{"formula": "ScWN3", "sg": "P21/m", "case": "at 300 K", "xc": "r²SCAN", "lattice component of thermal conductivity (κ_l) [W/m·K]": 12, "isotopically pure κ_ph [W/m·K]": 12, "lattice thermal conductivity at a grain size of 100 nm [W/m·K]": 7.5, "thermal diffusivity of the lattice [mm²/s]": 5.5, "constant-volume volumetric heat capacity ρc_v [MJ/(m³ K)]": 2.18, "heat-capacity-weighted anharmonic phonon linewidth as a percentage of frequency": 1.6}
{"formula": "cubic CaCo6Y12", "sg": "No. 204", "xc": "r²SCAN", "highest ν_NQR(Co) [MHz]": 7.46}
{"formula": "tetragonal HoNi10Si2", "sg": "No. 129", "xc": "r²SCAN", "remark": "metallic, and in good metals electrons carry most of the heat", "ratio of bulk modulus to shear modulus": 2.27, "longitudinal sound velocity v_L [km/s]": 5.82, "transverse acoustic velocity [km/s]": 3.07, "mean acoustic wave velocity [km/s]": 3.43, "θ_D [K]": 450, "minimal lattice thermal conductivity (k_min) [W/m·K]": 1.3}
{"formula": "monoclinic CsHfRbSe3", "sg": "No. 15", "xc": "r²SCAN+rVV10", "shortest Hf–Se bond length [Å]": 2.50, "shortest Rb–Se bond length [Å]": 3.24, "shortest Cs–Se bond length [Å]": 3.65}
{"formula": "tetragonal BaPdSb2Zn", "sg": "No. 129", "xc": "r²SCAN+rVV10", "modulus of rigidity (G) [GPa]": 29.8, "tensile modulus [GPa]": 77.8, "ν": 0.31, "mass density [g cm⁻³]": 7.38, "incompressibility K [GPa]": 66.6, "universal anisotropic index": 0.36}
{"formula": "orthorhombic rubidium hydrogen sulfide", "sg": "No. 63", "case": "pressure: 6 GPa", "xc": "PBEsol", "lowest q = 0 optical phonon frequency ν_opt (minus sign if imaginary) [cm^-1]": -180.6, "average high-frequency dielectric constant": 3.728, "long-wavelength index of refraction (isotropic average)": 1.931}
{"formula": "hexagonal B2GeTa3", "sg": "No. 194", "xc": "r²SCAN", "ħω_p [eV]": 4.80, "rms Fermi velocity ⟨v_F²⟩^(1/2) [×10⁵ m/s]": 5.59, "resistivity–mean free path product (ρλ) [×10⁻¹⁶ Ω m²]": 14.2, "minimum unscreened plasma frequency [eV]": 4.18, "largest principal value of ω_p [eV]": 5.85, "resistivity scaling figure of merit ρλ for the best axis [×10⁻¹⁶ Ω m²]": 10.6}
{"formula": "tetragonal InS4TeTl", "sg": "No. 82", "xc": "r²SCAN", "low-frequency dielectric constant": 23}
{"formula": "tetragonal NbPt", "sg": "No. 123", "xc": "LDA", "lowest q = 0 optical phonon frequency ν_opt (minus sign if imaginary) [cm^-1]": 145.2}
{"formula": "tetragonal CrRh2Si", "sg": "No. 139", "xc": "r²SCAN", "logarithmic derivative of the magnetic moment with respect to volume": 1.01, "incompressibility K [GPa]": 232}
{"formula": "BaMg2AgGe", "sg": "I4mm", "xc": "PBEsol", "phonon-limited basal-plane resistivity at room temperature [uOhm cm]": 21.71, "phonon-limited resistivity along the c axis at room temperature [uOhm cm]": 17.11, "dimensionless electron–phonon coupling λ_el-ph": 0.272, "mean free path of electrons at room temperature [nm]": 9.706}
{"formula": "monoclinic Ca2CoNb2O8", "sg": "No. 15", "xc": "r²SCAN+U", "m_h* (∥ c) [m0]": 3.7, "b-axis hole mass m_h,b [m0]": 5.4}